Computed values

* Ag2BeSnS4 in I-42m: r²SCAN with spin–orbit coupling (remark: The undoped crystal's own electrons and holes change the coefficient by 10 μV/K or more up to 10¹⁹ per cm³ at 900 K, and the second set's often at heavier doping and lower temperature too. Those values, of which some even have their sign reversed, hang on the gap, and on giving electrons and holes the same relaxation time. r2SCAN usually makes a gap too narrow. HSE06 gives these bands a gap of 1.45 eV) intrinsic charge-carrier density (n$_{i}$, 600 K) 2.5e+16 per cm³, intrinsic charge-carrier density (n$_{i}$, 900 K) 7.2e+17 per cm³
* CsPrGeI$_{6}$ in P312, No. 149: r²SCAN+rVV10 shifted to the HSE06 gap refractive index perpendicular to the c axis at 589 nm 2.25, refractive index n$_{c}$ at 589 nm 2.17